With r2SCAN, we obtain for the Hf-Mn-Sn compound HfMn₆Sn₆ in P6/mmm, #191 (remark: other calculations of this phase find no net moment) a net moment per formula unit of 20.49 μB. Calculations on half-Heusler MnIrSn with r2SCAN (remark: in its own antiferromagnetic order) yield a net moment per formula unit of 0.00 μB. Calculations on MnPd₃O₆ (manganese palladium oxide) in Cmmm, #65 with r2SCAN+U yield a net moment per formula unit of 0.00 μB. With r2SCAN, we obtain for KCoNp2S4 in Cmcm a net moment per formula unit of 0.00 μB. Calculations on Li₅BiO (lithium bismuth oxide) in Pna2₁, #33 with r2SCAN yield a net moment per formula unit of 0.00 μB. Calculations on the V-Ni-Bi compound VNi₂Bi in I4/mmm, #139 with r2SCAN yield a net moment per formula unit of 0.00 μB. With r2SCAN+rVV10, we obtain for Tl6TeS2 in P31m a net moment per formula unit of 0.00 μB. With r2SCAN, we obtain for Ti3Nb6Se in Cmcm a net moment per formula unit of 0.00 μB.